{"compound": "Y2SSe2", "space_group": "No. 12", "method": "mBEEF", "mean atomic volume [Å³ per atom]": 28.3}
{"compound": "Y8GeTe4Se3", "space_group": "No. 166", "method": "r2SCAN+rVV10", "mean atomic volume [Å³ per atom]": 26.6}
{"compound": "AgCdGaTe3", "space_group": "P1", "method": "HSE06 hybrid DFT", "mean atomic volume [Å³ per atom]": 32.4}
{"compound": "Rb2CaThS4", "space_group": "P2/m", "method": "r2SCAN+rVV10", "mean atomic volume [Å³ per atom]": 28.7}